compound, space group, method, "calculated smallest vertical gap relative to the band gap E_g, both from DD-RSH-CAM [eV]"
chalcopyrite zinc silicon diarsenide, I-42d, DD-RSH-CAM with spin-orbit coupling, 0.00
Cu2Al2Se3S, C2, DD-RSH-CAM with spin-orbit coupling, 0.00
ZrV2O7 (zirconium pyrovanadate), R-3, DD-RSH-CAM with spin-orbit coupling, 0.00